LaSiBO5 stillwellite (P31, No. 144)
functional: r2SCAN + SOC
valence-band spin splitting Δv: 0.00 meV
spin splitting of the conduction band: 17 meV
spin-splitting parameter α of the conduction band: 0.07 eV Å

tetragonal Ru2Si3 (P-4c2)
functional: r2SCAN + SOC
valence-band spin splitting Δv: 0.00 meV
spin splitting of the conduction band: 0.00 meV

hexagonal Zn2Cu3Ca4As5 (P63/mmc, No. 194)
functional: r2SCAN + SOC
valence-band spin splitting Δv: 0.00 meV
linear-in-k valence-band spin-splitting parameter: 0.00 eV Å
spin splitting of the conduction band: 0.00 meV
spin-splitting parameter α of the conduction band: 0.00 eV Å

Sr3AsP (P21/c)
functional: r2SCAN + SOC
valence-band spin splitting Δv: 0.00 meV
linear-in-k valence-band spin-splitting parameter: 0.00 eV Å
spin splitting of the conduction band: 0.00 meV
spin-splitting parameter α of the conduction band: 0.00 eV Å

tetragonal Ag2RaO4 (I41/a, No. 88)
functional: r2SCAN + SOC
valence-band spin splitting Δv: 0.00 meV
linear-in-k valence-band spin-splitting parameter: 0.00 eV Å
spin splitting of the conduction band: 0.00 meV
spin-splitting parameter α of the conduction band: 0.00 eV Å

monoclinic Cs2GeO3 (P21/c, No. 14)
functional: r2SCAN + SOC
valence-band spin splitting Δv: 0.00 meV
linear-in-k valence-band spin-splitting parameter: 0.00 eV Å
spin splitting of the conduction band: 0.00 meV
spin-splitting parameter α of the conduction band: 0.00 eV Å

monoclinic AgTeO2F (P21/m, No. 11)
functional: r2SCAN + SOC
valence-band spin splitting Δv: 0.00 meV
linear-in-k valence-band spin-splitting parameter: 0.00 eV Å
spin splitting of the conduction band: 0.00 meV
spin-splitting parameter α of the conduction band: 0.00 eV Å

cubic ScNaRb2I6 (Fm-3m, No. 225)
functional: r2SCAN + SOC
valence-band spin splitting Δv: 0.00 meV
linear-in-k valence-band spin-splitting parameter: 0.00 eV Å
spin splitting of the conduction band: 0.00 meV
spin-splitting parameter α of the conduction band: 0.00 eV Å

cubic double perovskite BiLuBa2O6
functional: r2SCAN + SOC
valence-band spin splitting Δv: 0.00 meV
linear-in-k valence-band spin-splitting parameter: 0.00 eV Å
spin splitting of the conduction band: 0.00 meV
spin-splitting parameter α of the conduction band: 0.00 eV Å

NaH4F5 (I41/a)
functional: r2SCAN + SOC
valence-band spin splitting Δv: 0.00 meV
linear-in-k valence-band spin-splitting parameter: 0.00 eV Å
spin splitting of the conduction band: 0.00 meV
spin-splitting parameter α of the conduction band: 0.00 eV Å

monoclinic Tl2GeSe2S (C2/m, No. 12)
functional: r2SCAN + SOC
valence-band spin splitting Δv: 0.00 meV
linear-in-k valence-band spin-splitting parameter: 0.00 eV Å
spin splitting of the conduction band: 0.00 meV
spin-splitting parameter α of the conduction band: 0.00 eV Å

triclinic Bi2Ba3O6 (P-1, No. 2)
functional: r2SCAN + SOC
valence-band spin splitting Δv: 0.00 meV
linear-in-k valence-band spin-splitting parameter: 0.00 eV Å
spin splitting of the conduction band: 0.00 meV
spin-splitting parameter α of the conduction band: 0.00 eV Å

monoclinic NH8LiP2O8 (P21/c, No. 14)
functional: r2SCAN + SOC
valence-band spin splitting Δv: 0.00 meV
linear-in-k valence-band spin-splitting parameter: 0.00 eV Å
spin splitting of the conduction band: 0.00 meV
spin-splitting parameter α of the conduction band: 0.00 eV Å

C13H12O6 (P21)
functional: r2SCAN + SOC
valence-band spin splitting Δv: 0.00 meV
spin splitting of the conduction band: 1 meV

rhombohedral ZrY3K3Se8 (R-3m, No. 166)
functional: r2SCAN + SOC
valence-band spin splitting Δv: 0.00 meV
linear-in-k valence-band spin-splitting parameter: 0.00 eV Å
spin splitting of the conduction band: 0.00 meV
spin-splitting parameter α of the conduction band: 0.00 eV Å

monoclinic YLi3I6 (C2, No. 5)
functional: r2SCAN + SOC
valence-band spin splitting Δv: 0.00 meV
spin splitting of the conduction band: 0.00 meV